Formula & Space group & Method & Remark & Cell volume [Å³] & Number of formula units Z \\
\hline
titanium molybdenum tantalum sulfide TiMo2TaS8 & No. 187 & GFN1-xTB (tight binding) & doubtful: it relaxed to a cell whose proportions differ from the given one's by over 8% & 209.6 & 1 \\